At the DFT (LDA) level, NbNi<sub>4</sub> (I4/m, No. 87) shows a volume of the conventional unit cell (Z = 2) of 113.9 Å³ and a volume per atom of 11.39 Å³.
At the DFT (r2SCAN) level, Y<sub>4</sub>TlIn<sub>3</sub> (P4/mmm, No. 123) shows a conventional cell volume (8 atoms) of 213.1 Å³.
According to DFT-PBEsol, Ag<sub>2</sub>Pt<sub>3</sub>Zn (P4/mmm, No. 123) has a unit-cell volume (Z = 1) of 90.78 Å³ and a volume per atom of 15.13 Å³.
According to r²SCAN+rVV10, delafossite AgTaN<sub>2</sub> has a cell volume V (hexagonal axes, Z = 3) of 159.8 Å³ and a volume per atom of 13.32 Å³.
At the DFT-PBEsol level, Cu<sub>2</sub>CrO<sub>4</sub> (C2/c, No. 15) (remark: doubtful: it relaxed to a cell whose proportions differ from the given one's by over 8%) shows a unit cell volume (Z = 4) of 278.8 Å³.
At the DFT (r2SCAN) level, Rb<sub>2</sub>PdGeO<sub>4</sub> (P4<sub>2</sub>/m, No. 84) shows a unit-cell volume of 276.8 Å³, a number of atoms in the cell of 16 and a volume per atom of 17.30 Å³.
According to DFT-PBEsol, MgLaRu2Ge2 (P4mm) has a unit cell volume of 116.8 Å³ and a number of atoms in the cell of 6.
At the r²SCAN+U+rVV10 level, AgCuBr<sub>4</sub> (C2/c, No. 15) shows a unit-cell volume of 645.8 Å³ and a number of formula units Z of 4.
According to vdW-DF-C09, cubic perovskite potassium metaniobate has a unit cell volume of 63.51 Å³ and a number of atoms in the cell of 5.
At the DFT (r2SCAN) level, KOH (Cmcm) shows a cell volume V of 175.3 Å³, a number of atoms in the cell of 12 and a volume per atom of 14.61 Å³.
At the AM05 level, PdPtSb<sub>2</sub> (P-3m1, No. 164) shows a unit cell volume (4 atoms) of 81.00 Å³.
At the DFT-PBEsol level, Co5Pd4Ni (P3m1) shows a cell volume V of 122.9 Å³ and a number of formula units Z of 1.
According to DFT-PBEsol, MgLa<sub>3</sub>N (Pm-3m, No. 221) has a cell volume V of 132.6 Å³ and a number of atoms in the cell of 5.
According to SevenNet-l3i5+D3(BJ) (machine-learned potential), RbMgAgTe<sub>2</sub> (I-4m2, No. 119) has a unit-cell volume (Z = 2) of 307.5 Å³.
According to DFT (r2SCAN), ordered Cd<sub>0.25</sub>Zn<sub>0.75</sub>S<sub>0.75</sub>Te<sub>0.25</sub> (P3m1, No. 156) has a unit-cell volume of 185.5 Å³ and a number of atoms in the cell of 8.
According to DFT (r2SCAN), lanthanum platinum borocarbide (LaPt<sub>2</sub>B<sub>2</sub>C) (I4/mmm, No. 139) has a cell volume (12 atoms) of 162.0 Å³ and a volume per atom of 13.50 Å³.
According to DFT-PBEsol, A15 Mo3Ga (Pm-3n) has a unit-cell volume (8 atoms) of 118.7 Å³.
At the SCAN level, SiGe<sub>2</sub>C<sub>5</sub> (I-42m, No. 121) shows a unit cell volume (16 atoms) of 157.6 Å³.
At the DFT (r2SCAN) level, CuHg<sub>2</sub>GaS<sub>4</sub> (I-42m, No. 121) shows a conventional cell volume (Z = 2) of 352.9 Å³.
At the DFT-PBEsol level, Rh<sub>3</sub>AuAl<sub>4</sub> (P4/mmm, No. 123) shows a volume of the unit cell of 110.6 Å³, a number of atoms in the cell of 8 and a volume per atom of 13.83 Å³.
At the DFT-PBEsol level, Ba<sub>2</sub>Mg<sub>5</sub>Ag<sub>5</sub> (Pmmm, No. 47) shows a unit cell volume of 287.6 Å³ and a number of atoms in the cell of 12.
According to r²SCAN+rVV10, Hf2TeBr6 (C2/m) has a unit cell volume (36 atoms) of 1157 Å³.
According to DFT-PBEsol, Rb2CaMgBi2 (P-4m2) has a unit cell volume of 228.4 Å³ and a number of formula units Z of 1.
At the B3LYP level, ScAlO3 perovskite (Pnma) shows a unit-cell volume (20 atoms) of 189.0 Å³.